Computed values

Within r²SCAN, Na4BeAlSi4O12Cl (I-4) is found to have an absolute value of the nuclear quadrupole coupling constant of beryllium of 0.043 MHz, a highest zero-field quadrupole resonance frequency of the Be nuclei of 0.021 MHz, an electric field gradient V_zz at Al of -0.41 ×10²¹ V/m², a η_Q(Al) of 0.00, an absolute value of the nuclear quadrupole coupling constant of aluminum of 1.47 MHz and a highest zero-field quadrupole resonance frequency of the Al nuclei of 0.441 MHz.
Within r²SCAN, Zr2Cu2Ga (Immm) is found to have an absolute value of the nuclear quadrupole coupling constant of copper of 11.5 MHz, a highest zero-field quadrupole resonance frequency of the Cu nuclei of 5.92 MHz, an electric field gradient V_zz at Ga of 2.33 ×10²¹ V/m², a η_Q(Ga) of 0.20, an absolute value of the nuclear quadrupole coupling constant of gallium of 9.65 MHz and a highest zero-field quadrupole resonance frequency of the Ga nuclei of 4.86 MHz.
Within r²SCAN, La2Pt6AlSi (Pmmn) is found to have an absolute value of the nuclear quadrupole coupling constant of aluminum of 9.00 MHz, a highest zero-field quadrupole resonance frequency of the Al nuclei of 2.70 MHz, an electric field gradient V_zz at Si of -1.45 ×10²¹ V/m² and a η_Q(Si) of 0.79.
Within r²SCAN, Ca2Pd5Al2Sn (P4/mbm) is found to have an absolute value of the nuclear quadrupole coupling constant of aluminum of 4.39 MHz, a highest zero-field quadrupole resonance frequency of the Al nuclei of 1.31 MHz, an electric field gradient V_zz at Sn of 7.70 ×10²¹ V/m² and a η_Q(Sn) of 0.00.
Within r²SCAN, Ag6GeO4(SO4) (I41/amd) is found to have an absolute value of the nuclear quadrupole coupling constant of sulfur of 0.292 MHz and a highest zero-field quadrupole resonance frequency of the S nuclei of 0.146 MHz.
Within r2SCAN+rVV10, C12H16N6NiO2S2 (P-1) is found to have an absolute value of the nuclear quadrupole coupling constant of oxygen of 8.69 MHz, a highest zero-field quadrupole resonance frequency of the O nuclei of 2.44 MHz, an electric field gradient V_zz at S of 21.6 ×10²¹ V/m², a η_Q(S) of 0.07, an absolute value of the nuclear quadrupole coupling constant of sulfur of 36.2 MHz and a highest zero-field quadrupole resonance frequency of the S nuclei of 18.1 MHz.
CuGe2P3 (Imm2) was studied in r²SCAN, where its absolute value of the nuclear quadrupole coupling constant of germanium equals 23.7 MHz and its highest zero-field quadrupole resonance frequency of the Ge nuclei equals 3.95 MHz.
NaCuIn2Se4 (I-4) was studied in r2SCAN+rVV10, where its absolute value of the nuclear quadrupole coupling constant of copper equals 9.95 MHz, its highest zero-field quadrupole resonance frequency of the Cu nuclei equals 4.98 MHz, its electric field gradient V_zz at Se equals -24.6 ×10²¹ V/m² and its η_Q(Se) equals 0.45.
Cs2CaH2F2 (I4/mmm) was studied in r²SCAN, where its absolute value of the nuclear quadrupole coupling constant of calcium equals 0.794 MHz, its highest zero-field quadrupole resonance frequency of the Ca nuclei equals 0.170 MHz, its electric field gradient V_zz at H equals 0.17 ×10²¹ V/m², its η_Q(H) equals 0.00, its absolute value of the nuclear quadrupole coupling constant of hydrogen equals 0.012 MHz and its highest zero-field quadrupole resonance frequency of the H nuclei equals 0.009 MHz.
Within r²SCAN, SrLaNi2Sb2 (P-3m1) is found to have an absolute value of the nuclear quadrupole coupling constant of lanthanum of 15.9 MHz, a highest zero-field quadrupole resonance frequency of the La nuclei of 3.40 MHz, an electric field gradient V_zz at Ni of 1.63 ×10²¹ V/m², a η_Q(Ni) of 0.00, an absolute value of the nuclear quadrupole coupling constant of nickel of 6.39 MHz and a highest zero-field quadrupole resonance frequency of the Ni nuclei of 3.19 MHz.
C17H11MnN5S2 (C2/c) was studied in r2SCAN+rVV10, where its absolute value of the nuclear quadrupole coupling constant of sulfur equals 33.4 MHz and its highest zero-field quadrupole resonance frequency of the S nuclei equals 16.7 MHz.
Within r2SCAN+rVV10, NbNiTeSe (Pmna) is found to have an absolute value of the nuclear quadrupole coupling constant of niobium of 56.9 MHz, a highest zero-field quadrupole resonance frequency of the Nb nuclei of 9.40 MHz, an electric field gradient V_zz at Te of 21.8 ×10²¹ V/m², a η_Q(Te) of 0.37, an electric field gradient V_zz at Se of 14.2 ×10²¹ V/m² and a η_Q(Se) of 0.28.
Within r²SCAN, CuCrGeS4 (Imma) is found to have an absolute value of the nuclear quadrupole coupling constant of chromium of 2.46 MHz, a highest zero-field quadrupole resonance frequency of the Cr nuclei of 1.24 MHz, an electric field gradient V_zz at Ge of -2.18 ×10²¹ V/m², a η_Q(Ge) of 0.30, an absolute value of the nuclear quadrupole coupling constant of germanium of 10.3 MHz and a highest zero-field quadrupole resonance frequency of the Ge nuclei of 1.71 MHz.
Bi2InTaO7 (Imma) was studied in r²SCAN, where its absolute value of the nuclear quadrupole coupling constant of tantalum equals 1289 MHz and its highest zero-field quadrupole resonance frequency of the Ta nuclei equals 276 MHz.
SrCaY2Se4 (P2/m) was studied in r2SCAN+rVV10, where its absolute value of the nuclear quadrupole coupling constant of calcium equals 0.254 MHz and its highest zero-field quadrupole resonance frequency of the Ca nuclei equals 0.051 MHz.
Within r2SCAN+rVV10, Rb2NpS2Cl2 (I4/mmm) is found to have an absolute value of the nuclear quadrupole coupling constant of sulfur of 3.05 MHz, a highest zero-field quadrupole resonance frequency of the S nuclei of 1.52 MHz, an electric field gradient V_zz at Cl of 2.48 ×10²¹ V/m², a η_Q(Cl) of 0.22, an absolute value of the nuclear quadrupole coupling constant of chlorine of 4.90 MHz and a highest zero-field quadrupole resonance frequency of the Cl nuclei of 2.47 MHz.
IrCuZn2 (P4/mmm) was studied in r²SCAN, where its absolute value of the nuclear quadrupole coupling constant of zinc equals 18.6 MHz and its highest zero-field quadrupole resonance frequency of the Zn nuclei equals 5.58 MHz.
TaNiGe (P4/nmm) was studied in r²SCAN, where its absolute value of the nuclear quadrupole coupling constant of nickel equals 2.20 MHz, its highest zero-field quadrupole resonance frequency of the Ni nuclei equals 1.10 MHz and its electric field gradient V_zz at Ge equals -0.01 ×10²¹ V/m².
KGeON (Pca21) was studied in r²SCAN, where its absolute value of the nuclear quadrupole coupling constant of germanium equals 28.5 MHz, its highest zero-field quadrupole resonance frequency of the Ge nuclei equals 4.68 MHz, its electric field gradient V_zz at O equals 9.60 ×10²¹ V/m², its η_Q(O) equals 0.14, its absolute value of the nuclear quadrupole coupling constant of oxygen equals 5.94 MHz and its highest zero-field quadrupole resonance frequency of the O nuclei equals 1.78 MHz.
Within r²SCAN, ZrNb2Mo (Immm) is found to have an absolute value of the nuclear quadrupole coupling constant of niobium of 9.97 MHz, a highest zero-field quadrupole resonance frequency of the Nb nuclei of 1.53 MHz, an electric field gradient V_zz at Mo of 2.98 ×10²¹ V/m², a η_Q(Mo) of 0.57, an absolute value of the nuclear quadrupole coupling constant of molybdenum of 1.59 MHz and a highest zero-field quadrupole resonance frequency of the Mo nuclei of 0.451 MHz.
strontium germanate (P21/c) was studied in r²SCAN, where its absolute value of the nuclear quadrupole coupling constant of germanium equals 73.4 MHz and its highest zero-field quadrupole resonance frequency of the Ge nuclei equals 11.7 MHz.
Within r²SCAN, La9InAl2 (P4/mmm) is found to have an absolute value of the nuclear quadrupole coupling constant of aluminum of 0.433 MHz and a highest zero-field quadrupole resonance frequency of the Al nuclei of 0.130 MHz.
Rb2Zn(SeO3)2 (R-3m) was studied in r²SCAN, where its absolute value of the nuclear quadrupole coupling constant of zinc equals 0.681 MHz, its highest zero-field quadrupole resonance frequency of the Zn nuclei equals 0.204 MHz, its electric field gradient V_zz at Se equals -34.8 ×10²¹ V/m², its η_Q(Se) equals 0.00, its electric field gradient V_zz at O equals 13.5 ×10²¹ V/m² and its η_Q(O) equals 0.18.
Within r²SCAN, Cu8GaGe2 (Immm) is found to have an absolute value of the nuclear quadrupole coupling constant of germanium of 24.0 MHz and a highest zero-field quadrupole resonance frequency of the Ge nuclei of 3.92 MHz.